Within r²SCAN, WAg (space group Pm-3m) is found to have a unit cell volume (Z = 1) of 32.58 Å³.